Simulation summary

[SevenNet-l3i5 (machine-learned potential)] iron rhodium germanide Fe2Rh3Ge [P-3m1, no. 164]: volume of the unit cell (Z = 2) = 165.8 Å³
[r2SCAN] Ba2PoF8 [Imm2]: volume of the unit cell = 334.0 Å³, number of formula units Z = 2, volume per atom = 15.18 Å³
[HSE06] B6Ge [R-3m, no. 166]: volume of the unit cell (hexagonal axes) = 398.0 Å³, number of formula units Z = 6
[r2SCAN] thorium cobalt germanide ThCoGe [Pnma, no. 62]: volume of the unit cell (12 atoms) = 230.2 Å³
[WC] Tl2LiYI6 [Fm-3m]: volume of the unit cell = 1539 Å³, number of formula units Z = 4
[r2SCAN] 2H-LiNbS2 [P63/mmc, no. 194]: volume of the unit cell (Z = 2) = 126.9 Å³
[r2SCAN] CdFeO3 [R-3]: volume of the unit cell (hexagonal axes) = 343.8 Å³, number of atoms in the cell = 30
[PBE+U] Bi2SbNi3O9 [C2/m]: volume of the unit cell (60 atoms) = 760.2 Å³
[r2SCAN] Be3Ge2SiAs6 [Fdd2]: volume of the unit cell = 1871 Å³, number of formula units Z = 8, volume per atom = 19.49 Å³
[HSE06] sodium silver arsenide NaAgAs2 [Pna21, no. 33]: volume of the unit cell (Z = 4) = 387.0 Å³
[r2SCAN] intermetallic BaAcTl2 [P4/mmm, no. 123]: volume of the unit cell (4 atoms) = 148.2 Å³, volume per atom = 37.05 Å³
[r2SCAN+rVV10] CaMg4Se5 [I4/m]: volume of the unit cell (Z = 2) = 428.8 Å³, volume per atom = 21.44 Å³
[PBEsol] SnGe3Si6 [I-4m2, no. 119]: volume of the unit cell = 440.8 Å³, number of atoms in the cell = 20
[SevenNet-0 (machine-learned potential)] cadmium zinc telluride Cd3ZnTe4 [P-43m, no. 215]: volume of the unit cell = 276.9 Å³, number of formula units Z = 1, volume per atom = 34.61 Å³
[PBEsol] Ag6S2Se [I4/mmm, no. 139]: volume of the unit cell (18 atoms) = 351.4 Å³, volume per atom = 19.52 Å³
[PET-OMat-S (machine-learned potential)] TaNbSb2 [Cm]: volume of the unit cell = 344.9 Å³, number of atoms in the cell = 16
[r2SCAN] cobalt distannide [I4/mcm, no. 140]: volume of the unit cell = 217.9 Å³, number of atoms in the cell = 12
[r2SCAN] zirconium lead carbide Zr2Pb2C [P-3m1, no. 164]: volume of the unit cell = 113.4 Å³, number of formula units Z = 1
[r2SCAN+rVV10] magnesium titanium nitride MgTiN2 [R-3m, no. 166]: volume of the unit cell (hexagonal axes, 12 atoms) = 116.7 Å³, volume per atom = 9.726 Å³
[PET-MAD-S 1.6 (machine-learned potential)] Ga4In2As5Sb [P3m1, no. 156]: volume of the unit cell (Z = 1) = 307.8 Å³, volume per atom = 25.65 Å³
[r2SCAN] magnesium mercury zinc selenide MgHg2Zn2Se5 [I-4m2, no. 119]: volume of the unit cell (20 atoms) = 520.7 Å³
[r2SCAN0] barium zirconium vanadium oxide Ba16Zr7VO32 [P4/mmm, no. 123]: volume of the unit cell (Z = 1) = 923.4 Å³, volume per atom = 16.49 Å³
[r2SCAN+rVV10] C26H20N4O18Tb2 [P-1, no. 2]: volume of the unit cell (70 atoms) = 694.4 Å³
[HSE06] Na2TiN2 [P4/nmm]: volume of the unit cell = 121.5 Å³, number of formula units Z = 2
[r2SCAN+U+rVV10] Fe(O2)F2 [P-1, no. 2]: volume of the unit cell = 67.45 Å³, number of atoms in the cell = 5
[PET-OMat-S (machine-learned potential)] La5P4Sb [C2/m]: volume of the unit cell = 581.3 Å³, number of formula units Z = 2
[LDA] nickel ditelluride [Pnnm, no. 58]: volume of the unit cell (Z = 2) = 131.0 Å³, volume per atom = 21.83 Å³
[r2SCAN] intermetallic TiTaRe2 [P3m1, no. 156]: volume of the unit cell = 196.1 Å³, number of formula units Z = 3
[PBEsol] intermetallic TaPt7 [C2/m, no. 12]: volume of the unit cell (Z = 2) = 243.2 Å³
[PBEsol] Cd2ZnS2Se [Imm2, no. 44]: volume of the unit cell (Z = 2) = 286.7 Å³
[r2SCAN+rVV10] cesium copper zirconium sulfide Cs2Cu2ZrS4 [C222, no. 21]: volume of the unit cell (Z = 2) = 457.2 Å³
[r2SCAN] lithium bismuth sulfide LiBiS2 [R-3m, no. 166]: volume of the unit cell (hexagonal axes, Z = 3) = 258.4 Å³